Compound, Symmetry, Functional, Result
AgBiP2Se6, R-3, r2SCAN+D4, "unit cell volume (hexagonal axes, Z = 6) 1555 Å³"
Re11MnC4, Amm2, PBE, unit cell volume (32 atoms) 390.7 Å³
LiMnCrS3, R3c, r²SCAN, unit cell volume (hexagonal axes) 567.0 Å³; number of atoms in the cell 36
SrLaCu2As2, P-3m1, PET-OMat-S (machine-learned potential), unit cell volume (Z = 1) 133.1 Å³
ScTiPbN, P-3m1, HSE06, unit cell volume 129.0 Å³; number of atoms in the cell 8; volume per atom 16.12 Å³
NiPt3O6, Cmmm, r²SCAN, unit cell volume 222.8 Å³; number of atoms in the cell 20; volume per atom 11.14 Å³
Bi3RuO7, P-1, HSE06, unit cell volume (Z = 2) 319.4 Å³
BaMgAsBr, P4/nmm, PET-MAD-S 1.6 (machine-learned potential), unit cell volume 237.4 Å³; number of atoms in the cell 8